Simulation summary

At the r2SCAN+rVV10 level, HgIn4P4S in R3m, No. 160 shows a percent expansion of the a axis for 1% volume expansion of 0.35 and a percent change in lattice parameter c per 1% change in volume of 0.31. According to DFT-PBEsol, a platinum-for-gold substitution in NbAu2 in P6/mmm, No. 191 (Pt doping level: 3.12%) has a DOS within ~0.4 eV of EF of 0.385 states/eV per atom. According to r2SCAN+rVV10, ordered Hg0.5Cd0.5Te in R3m, No. 160 has a shear modulus μ of 13.4 GPa, a Young's modulus of elasticity of 36.4 GPa, a Poisson coefficient of 0.36, a ρ of 6.80 g/cc, a bulk modulus (K) of 42.9 GPa and an A^U of 1.2. At the DFT-HSE06 level, Se on P's site in Mg3Si6P8 in P4332 (site 24e at 0.11 0.14 0.38) shows an E(+1/−1) - E_VBM of 2.08 eV and an E_CBM - E(+1/−1) of 0.61 eV. At the DFT-r2SCAN level, MoPt7N16 in P-1 (far pair) (remark: doubtful: the moment doesn't fit the electron count, so bands are partly filled on this k-mesh) shows a net spin magnetic moment per cell of 4.631 μ_B and a highest spin moment of any atom of 1.563 μ_B. At the DFT-r2SCAN level, bismuth magnesium titanate in R3, No. 146 shows a maximum phonon wavenumber of 711 cm^-1, a highest LO phonon frequency at Γ of 711 cm^-1, an arithmetic mean of the phonon frequencies of 318 cm^-1, a TD derived from the average phonon frequency of 609 K, a maximum phonon gap of 27 cm^-1 and a phonon zero-point energy EZP of 59.1 meV atom⁻¹. At the r2SCAN+rVV10 level, CsIn2ZrCl8 in P-1, No. 2 shows an occupation n_3p per Cl atom of 5.4 and a barycentre of the filled part of the Cl 3p band referenced to the Fermi energy of -4.25 eV. At the PET-OMAD-S (machine-learned potential) level, Mg3Hf4Zr2 in P-1 shows a K0 of 66 GPa. At the DFT-r2SCAN level, CeCrPO in P4/nmm, No. 129 shows a nearest-neighbour bond length d(Ce–O) of 2.32 Å and a nearest-neighbour bond length d(Cr–P) of 2.42 Å. At the DFT-HSE06 level, Rb2Os3O5Cl7 in C2/c, No. 15 shows a computed band gap of 0.00 eV. According to DFT-HSE06, Li6Nb2O7(1-20) in P-1, No. 2 (Li-terminated, with Li4Nb2O7 beneath, from the bulk band edges) has a conduction band minimum below the vacuum level of 1.73 eV. According to r2SCAN+rVV10, VP(10-10) (P6_3/mmc)/Sr2NBr(10-11) (R-3m) (remark: this method failed a lab check: work of separation) has an interface separation energy of 0.67 J/m².